Crystal & Space group & Case & Theory & Remark & Effective mass of electrons [mₑ] \\
\hline
K2AcPuTe4 & P2/m & - & r²SCAN+rVV10 & - & 15.00 \\
triclinic C12H9CdCl2N3 & P-1 & - & r²SCAN+rVV10 & - & 8.00 \\
rhombohedral Hg3Be2S5 & R3m & -1% strain applied along the [0001] axis & r2SCAN & - & 0.12 \\
rhombohedral Sc2YAl2N5 & R3m & - & r2SCAN & - & 0.33 \\
monoclinic RbSrSiO3(OH) & P2_1 & - & r2SCAN & - & 0.48 \\
monoclinic Cs2Mg(SCN)4·2H2O & C2/c & - & r²SCAN+rVV10 & - & 1.80 \\
monoclinic ZnCoO3 & C2/c & - & r²SCAN+U & - & 8.70 \\
monoclinic BaLaGaSe4 & P2_1/m & - & r²SCAN+rVV10 & - & 0.61 \\
monoclinic BiAsO3 & P2_1/c & - & r²SCAN+rVV10 & - & 0.62 \\
orthorhombic Fr2PtSe2 & Immm & - & r²SCAN+rVV10 & - & 0.95 \\
orthorhombic Sr4Au4AsP3 & Imm2 & - & r2SCAN & - & 0.35 \\
monoclinic ThPbS3 & P2_1/m & - & PBEsol & - & 1.33 \\
Rb3Tl3Cl2Br4 & Cm & - & r2SCAN & - & 0.81 \\
CsMnCl3 & R-3m & - & r²SCAN+U+rVV10 & - & 9.20 \\
orthorhombic potassium difluorophosphate (KPO2F2) & Pnma & - & r2SCAN & - & 0.58 \\
hexagonal Cu7P12S9Cl7 & P6_3mc & - & r2SCAN & - & 3.00 \\
tetragonal Fr2AgScBr2Cl4 & I4/mmm & - & TM & doubtful & 4.93 \\
rhombohedral CsInO2 & R3m & - & PBEsol & - & 0.29 \\
Li2SiF6 & P321 & - & r2SCAN & - & 0.67 \\
BaSrCa2O4 & Cmmm & - & TPSS & doubtful & 0.56 \\
monoclinic BaSiP2O8 & C2/m & - & mBJ & doubtful & 0.62 \\
monoclinic strontium monoaluminate & - & - & r2SCAN & - & 0.43 \\
cubic Ba6SnO8 & Fm-3m & - & N12 & - & 0.44 \\
MoO2(TeO3) & Cc & - & r2SCAN & - & 2.70 \\